A Ge substitutional on Sn (GeSn) in Mg3RuPd2Sn3 in P-62m (1 of 9 replaced) was studied in HSE, where its density of states within about 0.4 eV of the Fermi level equals 0.331 states/eV per atom.
Within r²SCAN, Ba2Mg3Ga2 in C2/m is found to have an absorption of a small sphere in water (400 to 700 nm) of 17 μm²/μm³ and an absorption of a small sphere in water (700 to 1350 nm) of 6.6 μm²/μm³.
Sr7Os4O19 in C2/m was studied in r²SCAN, where its largest spin moment within a sphere equals 0.91 μB.
Within r2SCAN+U, CaV4O9 in P4/n (T = 300 K) is found to have a cubic forces at classical thermal displacements percent of harmonic of 15, a four phonon percent of heat carrying phonons scattering of 6 and a tunnelling percent of conductivity of 6.
Tl2Ti2O7 in Fd-3m was studied in r²SCAN, where its volume equals 11.8 Å³/atom.
K vacancy migration in rock-salt KI (q = -1) was studied in CCSD(T) embedded in RPA+, where its migration barrier (one hop, over the shortest distance, 5.02 Å) equals 0.62 eV.
Within r²SCAN, the (101) face of Sr2IrIn8 in P4/mmm (half a layer of In termination above In and Sr) is found to have a work function of 3.14 eV.
Te on the Sb site (TeSb) in BiSb7Te12 in C2/m (4i site at (0.39, 0, 0.19)) was studied in r2SCAN+rVV10 with HSE06 band edges (remark: further charges may be stable), where its zero phonon line (hole capture at charge -1) equals 0.27 eV, its relaxation energy (hole capture at charge -1) equals 0.12 eV, its mean phonon energy (hole capture at charge -1) equals 13 meV, its lower bound on the Huang Rhys factor (hole capture at charge -1) equals 9.7 and its classical barrier to nonradiative capture (hole capture at charge -1) equals 0.05 eV.
Within r²SCAN, FeSiB in C2/m is found to have a density of 5.25 g/cm³, an energy above competing phases of 58 meV/atom, a cohesive energy of 5.35 eV/atom and a states at Fermi level of 0.09 per eV per atom.
Within r²SCAN, La2Ni4ZnSi3 in P4mm is found to have a density of 6.64 g/cm³, an energy above competing phases of 37 meV/atom, a cohesive energy of 4.84 eV/atom and a states at Fermi level of 0.72 per eV per atom.
C12H10CuIN4 in P-1 was studied in r2SCAN+rVV10, where its field gradient Vzz (Cu) equals 14.2 ×10²¹ V/m², its field gradient's asymmetry (Cu) equals 0.51, its quadrupole coupling size (Cu) equals 75.4 MHz, its highest NQR line (Cu) equals 39.3 MHz, its field gradient Vzz (I) equals 16.1 ×10²¹ V/m² and its field gradient's asymmetry (I) equals 0.24.
Na2PHS4 in Pmn21 was studied in r2SCAN+rVV10, where its electron effective mass equals 0.82 m_e.
Within r2SCAN+rVV10, Ba6Sb2AsTe in P21/c is found to have a states at the Fermi level of 0.27 per eV per atom.
A C-site vacancy (VC) in CH10AlFN2O6P2 in Cmcm was studied in r2SCAN+rVV10 with HSE06 band edges (remark: further charges may be stable), where its zero phonon line (electron capture at charge +2) equals 5.64 eV, its relaxation energy (electron capture at charge +2) equals 2.58 eV, its mean phonon energy (electron capture at charge +2) equals 52 meV, its lower bound on the Huang Rhys factor (electron capture at charge +2) equals 49.7, its classical barrier to nonradiative capture (electron capture at charge +2) equals 0.91 eV and its emission peak if radiative (electron capture at charge +2) equals 3.06 eV.
ZnTe/MgSe0.3125Te0.6875 on ZnTe(001) was studied in HSE06+SOC, where its electron barrier from the first layer into the second equals -0.00675 eV, its calculated first layer's gap equals 1.99 eV and its calculated second layer's gap equals 2.69 eV.
Mg2Pd3Si2 in R3m was studied in r²SCAN, where its elastic constant (C11) equals 184 GPa, its elastic constant (C12) equals 109 GPa, its elastic constant (C13) equals 81.7 GPa, its elastic constant (C33) equals 183 GPa, its elastic constant (C44) equals 43.2 GPa and its elastic constant (C14) equals -5.4 GPa.
Within r2SCAN+rVV10, KTeS3 in P-1 is found to have an electron effective mass of 0.49 m_e.
K2ThSnSeS3 in Pm was studied in DD-r2SCANH+SOC, where its calculated smallest direct gap equals 2.696 eV.
Li7NiSn3 in R3m was studied in r²SCAN, where its formation energy equals -0.37 eV/atom.
CsZn4P3 in P4/mmm was studied in r²SCAN, where its rms displacement along one axis at 0 K (Cs) equals 0.048 Å, its rms displacement along one axis at 0 K (Zn) equals 0.051 Å and its rms displacement along one axis at 0 K (P) equals 0.052 Å.
TaIr2 in Cmmm was studied in GGA-PBEsol, where its formation energy equals -0.66 eV/atom.
Within r2SCAN+SOC, conduction electrons in C40 CrSi2 (remark: The undoped crystal's own electrons and holes change the coefficient by 10 μV/K or more up to 10¹⁹ per cm³ at 600 K and up to 10²⁰ at 900 K, and the second set's often at heavier doping and lower temperature too. Those values, of which some even have their sign reversed, hang on the gap, and on giving electrons and holes the same relaxation time. HSE06 gives these bands a gap of 1.37 eV) is found to have a Seebeck coefficient at 900 K (doping 1e+18 per cm³) of 73 μV/K, a Seebeck coefficient at 900 K (doping 1e+19 per cm³) of -24 μV/K, a Seebeck coefficient at 900 K (doping 1e+20 per cm³) of -337 μV/K and a Seebeck coefficient at 900 K (doping 1e+21 per cm³) of -214 μV/K.
Within r2SCAN+rVV10, Cs2NaHoI6 in I4/m is found to have an electron density of states mass of 4.8 m_e, an effective density of conduction states at 300 K of 2.6e+20 per cm³, a distance to the next conduction band of 0.00 eV, a hole mass of 1.7 m_e, a hole density of states mass of 5.7 m_e and an effective density of valence states at 300 K of 3.4e+20 per cm³.
Within LDA, a 2D slab of PtS2 in R-3m (3 ML) is found to have a cleavage energy of 0.38 J/m2.